DFT results

AlAu2NiO6 in C2/c, No. 15 by r2SCAN+U → separation of the two highest valence bands in the VBM spin channel 0.00 eV
F4LiMo in P21/c, No. 14 by r2SCAN+U → separation of the two highest valence bands in the VBM spin channel 0.18 eV
Cl9Cs3MgMn2 in R3m, No. 160 by r2SCAN+U+rVV10 → separation of the two highest valence bands in the VBM spin channel 0.01 eV
CsKRuF6 in Cm by r²SCAN → separation of the two highest valence bands in the VBM spin channel 0.72 eV
Tl2CaNiF6 in Fm-3m by r2SCAN+U → separation of the two highest valence bands in the VBM spin channel 0.01 eV
AsLiMn in P4/nmm, No. 129 by r²SCAN → separation of the two highest valence bands in the VBM spin channel 0.00 eV
MnO5Se2 in Pbcn, No. 60 by r2SCAN+U → separation of the two highest valence bands in the VBM spin channel 0.11 eV
Cl6CoMg2 in P-31m, No. 162 by r2SCAN+U+rVV10 → separation of the two highest valence bands in the VBM spin channel 0.00 eV
BiFeO4Sr in P21/m, No. 11 by r2SCAN+U → separation of the two highest valence bands in the VBM spin channel 0.00 eV
Cu2O4Pd in P-1, No. 2 by r²SCAN → separation of the two highest valence bands in the VBM spin channel 0.37 eV
AmMo(PO4)2 in C2/m by r2SCAN+U → separation of the two highest valence bands in the VBM spin channel 0.14 eV
H6Li3MnNa in R-3m, No. 166 by r²SCAN → separation of the two highest valence bands in the VBM spin channel 0.00 eV
PaOS in P4/nmm by r²SCAN → separation of the two highest valence bands in the VBM spin channel 0.01 eV
Co2KSe3 in P21/m, No. 11 by r²SCAN → separation of the two highest valence bands in the VBM spin channel 0.03 eV
CsO8P2Re in P-3, No. 147 by r²SCAN → separation of the two highest valence bands in the VBM spin channel 0.06 eV
monoclinic copper niobate in P21/c, No. 14 by r²SCAN → separation of the two highest valence bands in the VBM spin channel 0.00 eV
Rb2AgCmBr6 in Fm-3m by r2SCAN+rVV10 → separation of the two highest valence bands in the VBM spin channel 0.00 eV
Cl6Cs2FeRb in Fm-3m, No. 225 by r2SCAN+U+rVV10 → separation of the two highest valence bands in the VBM spin channel 0.00 eV
FrGdSe3Zn in Cmcm, No. 63 by r2SCAN+rVV10 → separation of the two highest valence bands in the VBM spin channel 0.01 eV
Br2Fr2MnO6V2 in Cmm2, No. 35 by r2SCAN+U → separation of the two highest valence bands in the VBM spin channel 0.16 eV
Li3O6Tc2 in C2/m, No. 12 by r²SCAN → separation of the two highest valence bands in the VBM spin channel 0.02 eV
MgO4V2 in P-1, No. 2 by r2SCAN+U → separation of the two highest valence bands in the VBM spin channel 0.13 eV
Tl2MnZr2Se6 in C2/m by r2SCAN+rVV10 → separation of the two highest valence bands in the VBM spin channel 0.05 eV
AuFeI4 in I-4, No. 82 by r2SCAN+U+rVV10 → separation of the two highest valence bands in the VBM spin channel 0.00 eV
CePm2S6Tl3 in C2/m, No. 12 by r2SCAN+rVV10 → separation of the two highest valence bands in the VBM spin channel 0.95 eV, splitting between the highest spin-up and highest spin-down valence states 0.91 eV
EuFHO in C2/m, No. 12 by r²SCAN → separation of the two highest valence bands in the VBM spin channel 0.00 eV
Mg5Ni3O8 in R-3m, No. 166 by r2SCAN+U → separation of the two highest valence bands in the VBM spin channel 0.00 eV
F9Fr3Hg2 in P-3m1, No. 164 by r²SCAN → separation of the two highest valence bands in the VBM spin channel 0.01 eV
Ba2CaO6Pu in C2/m, No. 12 by r²SCAN → separation of the two highest valence bands in the VBM spin channel 0.89 eV
KMnTe3V in P21/m, No. 11 by r2SCAN+rVV10 → separation of the two highest valence bands in the VBM spin channel 0.10 eV
C12H28Cl2CuN4O2 in P-1, No. 2 by r2SCAN+rVV10 → separation of the two highest valence bands in the VBM spin channel 0.15 eV
CeClMoO4 in P21/c, No. 14 by r2SCAN+U → separation of the two highest valence bands in the VBM spin channel 0.00 eV, splitting between the highest spin-up and highest spin-down valence states 1.80 eV